DFT results

Na2La2SSe3 in P3m1, trigonal | r²SCAN | cell volume V 228.2 Å³ | number of formula units Z 1
SiSn in P63mc, hexagonal | r2SCAN+rVV10 | cell volume V 108.5 Å³ | number of formula units Z 2 | volume per atom 27.12 Å³
Cd2GeTe4 in I-4, tetragonal | r2SCAN+rVV10 | cell volume V 459.3 Å³ | number of atoms in the cell 14 | volume per atom 32.81 Å³
Cd4Se3S in Pmn21, orthorhombic | r2SCAN+rVV10 | cell volume V 440.3 Å³ | number of formula units Z 2
Sn3Pb3C4Ge2 in Pmm2, orthorhombic | GGA-PBEsol | cell volume V (Z = 1) 251.8 Å³
Cu2FeHfS4 in P-4m2, tetragonal | r²SCAN | cell volume V (Z = 1) 155.5 Å³
Sr2NiIrO6 in I4/m, tetragonal | r²SCAN | cell volume V (20 atoms) 241.2 Å³ | volume per atom 12.06 Å³
NaPrPt2 in Fm-3m, cubic | r²SCAN | cell volume V 337.1 Å³ | number of atoms in the cell 16
TiTa6W2 in C2/m, monoclinic | r²SCAN | cell volume V (18 atoms) 313.4 Å³
RuNb2O7 in C2/c, monoclinic | r2SCAN+rVV10 | cell volume V 457.2 Å³ | number of atoms in the cell 40
Sr4HgPb2 in R-3m, rhombohedral | PET-MAD-S 1.6 (machine-learned potential) | cell volume V (hexagonal axes, 21 atoms) 792.6 Å³
Sr2SnCl6 in Immm | r2SCAN+rVV10 | cell volume V (18 atoms) 497.0 Å³
cyanospinel K2Cd(CN)4 | GGA-PBEsol | cell volume V (88 atoms) 2104 Å³
MgPd12Au3 in P4/mmm, tetragonal | r²SCAN | cell volume V (16 atoms) 247.0 Å³
AgBSe2 in C2/c, monoclinic | r2SCAN+rVV10 | cell volume V 314.9 Å³ | number of formula units Z 4 | volume per atom 19.68 Å³
forsterite (Mg2SiO4) in Pnma, orthorhombic | r2SCANh | cell volume V (28 atoms) 287.0 Å³
K2Hg3Ge2Se8 in C2, monoclinic | GGA-PBE | cell volume V 954.9 Å³ | number of formula units Z 2 | volume per atom 31.83 Å³
Pd2AuGaO5 in Pm, monoclinic | r²SCAN | cell volume V (Z = 4) 462.2 Å³
SiSe2 in Pa-3, cubic | r2SCAN+rVV10 | cell volume V 231.3 Å³ | number of atoms in the cell 12 | volume per atom 19.28 Å³
AlCl3 in C2/m, monoclinic | PBE+D3 | cell volume V (16 atoms) 368.0 Å³
CaZn2P2 in P-3m1, trigonal | PET-OMAD-S (machine-learned potential) | cell volume V 92.51 Å³ | number of atoms in the cell 5
GaAs in P63/mmc, hexagonal | r²SCAN | cell volume V 76.49 Å³ | number of atoms in the cell 4 | volume per atom 19.12 Å³
L21 GdCu2In | HSE | cell volume V 299.6 Å³ | number of atoms in the cell 16
CaPN in P21/m, monoclinic | PET-OMAD-S (machine-learned potential) | cell volume V (Z = 2) 97.73 Å³